GGA-PBEsol run on Rb2CdO2 (space group I4/mmm) finished: lowest ω_opt(Γ) (< 0 if imaginary) = 59.06 1/cm
HSE06+BSE run on SrPbZn2Cl8 (space group I-4), on the lattice of SrCaZn2Cl8 finished: binding energy of the lowest zero-momentum exciton = 0.708 eV, photon energy of the first optically allowed exciton resonance = 4.876 eV, strong-absorption onset (α = 10 μm⁻¹) = 4.695 eV, R at 589 nm = 12.60 %, refractive index at a wavelength of 589 nm = 2.101
r2SCAN+rVV10 shifted to the HSE06 gap run on C17H12FN3OS2 (space group P-1) finished: lowest photon energy with direct absorption coefficient α_dir ≥ 1 μm⁻¹ = 3.84 eV, computed excess of the optical onset over the energy gap = 0.04 eV, lowest photon energy with direct absorption coefficient α_dir ≥ 10 μm⁻¹ = 3.94 eV, coefficient of direct absorption for 589 nm light = 0.00 per μm, limiting efficiency of a 0.5-micrometre-thick solar cell based on the direct absorption spectrum = 0.2 %
r²SCAN run on MgZrF6 (space group Fm-3m) finished: minimum magnesium–fluorine bond distance d_min = 1.98 Å, minimum zirconium–fluorine bond distance d_min = 2.01 Å
HSE run on zinc-blende CdTe (space group F-43m), Ga on Cd's site next to a vacancy of Te finished: (+/3+) transition level above the valence band = 0.45 eV, (+/3+) transition level below the conduction band = 1.06 eV, (-/+) transition level above the valence band = 1.41 eV, (-/+) transition level below the conduction band = 0.10 eV
r2SCAN+rVV10 run on Pu3ICl7 (space group P3m1) finished: n(Pu 6d) per atom summed over filled states = 1.5, n(Pu 5f) per atom summed over filled states = 5.5, mean energy of the filled plutonium 5f states measured from the Fermi level = -1.10 eV, n(I 5p) per atom summed over filled states = 5.1, mean energy of the filled iodine 5p states measured from the Fermi level = -4.07 eV, n(Cl 3p) per atom summed over filled states = 5.3
GFN1-xTB (tight binding) run on InB6As7 (space group R3) finished: elastic constant C13 = 62.57 GPa, elastic constant C33 = 286.5 GPa, elastic constant C44 = 78.69 GPa, ν (Hill average) = 0.221, Vickers hardness (empirical model) = 13.44 GPa, polycrystalline P-wave velocity = 6.555 km/s
r2SCAN+rVV10 and r2SCAN run on Ba2SnS4 (space group P21/c) finished: strongest IR peak position = 186 1/cm, intensity of the strongest IR band = 220 km/mol, total integrated IR intensity = 2148 km/mol, highest longitudinal-optic (LO) polar mode frequency = 384 1/cm
r2SCAN+U and HSE06 run on Na2UO2(BO3) (space group Cmcm) finished: highest longitudinal-optic (LO) polar mode frequency = 1440 1/cm
r²SCAN run on KSrB5O9 (space group P21/c) finished: electron DOS effective mass = 0.63 m0, CB effective density of states at 300 K = 1.3e+19 per cm³, CB1–CB2 separation = 0.44 eV, effective mass (holes) = 6.9 m0, m*_DOS,h = 5.2 m0, valence band effective density of states Nv at 300 K = 3e+20 per cm³
HSE run on Ce(SeO3)2 (space group P21/c) finished: computed VBM–CBM gap = 2.6 eV
GGA-PBEsol run on Mn3Co (space group P4/mmm) (remark: doubtful) finished: E_f = 0.0 eV per atom